| Compound | Space group | Theory | Remark | Result |
|---|---|---|---|---|
| HgBe3Se4 | P-43m | DFT-HSE06 | - | volume of the conventional unit cell (Z = 1) 158.9 Å³ |
| LaBi3O4Cl4 | #38 | DFT-r2SCAN | - | volume of the unit cell (24 atoms) 461.0 Å³; volume per atom 19.21 Å³ |
| Cs2CuRhF6 | #225 | PET-MAD-S 1.6 (machine-learned potential) | - | volume of the unit cell (Z = 4) 622.6 Å³ |
| Sc3SnC | #221 | DFT-r2SCAN | - | unit cell volume (5 atoms) 92.61 Å³ |
| RbMnOCl2 | I4/mcm | r2SCAN+U | - | unit cell volume (20 atoms) 418.8 Å³ |
| K5AuSb2 | #166 | MACE-MPA-0 (machine-learned potential) | - | unit cell volume (hexagonal axes, 24 atoms) 888.0 Å³ |
| theta-CuGa2 | #123 | DFT-PBE | - | unit cell volume 47.92 Å³; number of formula units Z 1; volume per atom 15.97 Å³ |
| AgBSn | #194 | DFT-PBEsol | - | conventional cell volume 104.6 Å³; number of atoms in the cell 6 |
| YInN2 | P21/m | SevenNet-0+D3(BJ) (machine-learned potential) | - | cell volume V (16 atoms) 218.1 Å³ |
| B4P3Bi | Amm2 | DFT-r2SCAN | - | unit cell volume 218.1 Å³; number of atoms in the cell 16; volume per atom 13.63 Å³ |
| Fe3Si (triiron silicide) | #223 | DFT (LDA) | - | conventional cell volume (8 atoms) 83.99 Å³ |
| LaZn | #221 | DFT-PBEsol | - | volume of the unit cell 50.19 Å³; number of atoms in the cell 2 |
| NaVO2 | R-3m | DFT-r2SCAN | - | unit cell volume (hexagonal axes, 12 atoms) 124.0 Å³ |
| AcSBr | P21/c | r2SCAN+rVV10 | - | unit-cell volume 395.3 Å³; number of formula units Z 4 |
| Cs2Ba(CO3)2 | #166 | r2SCAN+rVV10 | - | cell volume V (hexagonal axes, Z = 3) 592.7 Å³ |
| OsS2I12 | #12 | rVV10 | - | cell volume V 1195 Å³; number of atoms in the cell 30 |
| SnGe | P63/mmc | PET-MAD-S 1.6 (machine-learned potential) | doubtful: it relaxed to a cell whose proportions differ from the given one's by over 8% | volume of the conventional unit cell (4 atoms) 98.17 Å³ |
| Zn4S3Se | #156 | TPSS | - | volume of the conventional unit cell (8 atoms) 164.3 Å³ |
| CsBiTe2 | #166 | DFT-r2SCAN | - | volume of the conventional unit cell (hexagonal axes, Z = 3) 497.5 Å³ |
| FeCr3N4 | P4/mmm | DFT-r2SCAN | - | unit cell volume (8 atoms) 72.00 Å³; volume per atom 9.000 Å³ |
| YCoGa5 | #123 | DFT-PBEsol | - | cell volume V 116.3 Å³; number of formula units Z 1; volume per atom 16.61 Å³ |
| wolframite-type MnMoO4 | P2/c | MACE-MPA-0 (machine-learned potential) | - | unit cell volume (12 atoms) 145.4 Å³ |
| Sr2TeBr2 | #164 | DFT-PBEsol | doubtful: it relaxed to a cell whose proportions differ from the given one's by over 8% | volume of the conventional unit cell 173.3 Å³; number of formula units Z 1; volume per atom 34.66 Å³ |
| CuAlTe2 (copper aluminium ditelluride) | #166 | SevenNet-l3i5 (machine-learned potential) | - | unit-cell volume (hexagonal axes) 344.8 Å³; number of atoms in the cell 12 |